r²SCAN+U gives MgAs2O6 (#162) a unit-cell volume of 89.64 Å³, a number of atoms in the cell of 9 and a volume per atom of 9.960 Å³.

GGA-PBEsol predicts that Ag3Sn (#225) has a unit-cell volume of 291.0 Å³ and a number of formula units Z of 4.

GGA-PBEsol predicts that Cd3MgSn2O8 (#6) has a unit-cell volume of 171.6 Å³ and a number of formula units Z of 1.

DFT-LDA predicts that Ta2Mo2O11 (#166) has a unit-cell volume (hexagonal axes) of 660.0 Å³ and a number of formula units Z of 3.

r²SCAN+U gives Fe2TiV3(PO4)6 (#1) a unit-cell volume of 436.0 Å³ and a number of formula units Z of 1.

SevenNet-l3i5+D3(BJ) (machine-learned potential) gives LiMgN (#131) a unit-cell volume of 60.06 Å³ and a number of atoms in the cell of 6.

r²SCAN+rVV10 predicts that CuSbS (Pnma) has a unit-cell volume (12 atoms) of 265.4 Å³ and a volume per atom of 22.12 Å³.

r²SCAN predicts that YAgSe2 (#12) has a unit-cell volume of 419.8 Å³, a number of atoms in the cell of 16 and a volume per atom of 26.24 Å³.

CHGNet 0.3.0 (machine-learned potential) gives TiTaNbC3 (#107) a unit-cell volume of 132.2 Å³ and a number of atoms in the cell of 12.

MACE-MPA-0 (machine-learned potential) gives AgCuZnSnTe4 (#82) a unit-cell volume (Z = 2) of 502.5 Å³ and a volume per atom of 31.41 Å³.

HSE06+D3 predicts that BiInP2S6 (#4) has a unit-cell volume (Z = 2) of 466.0 Å³.

GGA-PBEsol gives Mg7S4Se3 (R3m) a unit-cell volume (hexagonal axes) of 1009 Å³ and a number of formula units Z of 3.

r²SCAN gives Mg2NbN3 (C2/m) a unit-cell volume of 249.1 Å³ and a number of formula units Z of 4.

vdW-DF3-opt1 gives SnGe2 (Imm2) a unit-cell volume of 315.7 Å³, a number of atoms in the cell of 12 and a volume per atom of 26.31 Å³.

DFT-LDA predicts that Ca3ZnO4 (#221) has a unit-cell volume of 97.93 Å³, a number of formula units Z of 1 and a volume per atom of 12.24 Å³.

GGA-PBEsol predicts that MoGeO2 (#166) has a unit-cell volume (hexagonal axes) of 140.2 Å³, a number of formula units Z of 3 and a volume per atom of 11.69 Å³.

SevenNet-l3i5 (machine-learned potential) predicts that CaPbNb2O6 (#123) has a unit-cell volume (10 atoms) of 135.3 Å³.

DFT-LDA gives In3GaSe3S (#156) a unit-cell volume (8 atoms) of 209.3 Å³.

PBE+U predicts that Li2FeVF7 (#44) has a unit-cell volume of 572.4 Å³ and a number of atoms in the cell of 44.

MS0 predicts that Cr3Mo2WB6 (#5) has a unit-cell volume of 222.6 Å³ and a number of atoms in the cell of 24.

r²SCAN+rVV10 gives In3AlN4 (#8) a unit-cell volume of 225.1 Å³, a number of atoms in the cell of 16 and a volume per atom of 14.07 Å³.

r²SCAN gives Cs2SnBr2I2 (#139) a unit-cell volume of 653.8 Å³, a number of atoms in the cell of 14 and a volume per atom of 46.70 Å³.

r²SCAN gives K2MgCoH6 (#164) a unit-cell volume of 138.9 Å³ and a number of formula units Z of 1.

rVV10 predicts that In2Pb3S3Te3 (#160) has a unit-cell volume (hexagonal axes) of 997.4 Å³ and a number of formula units Z of 3.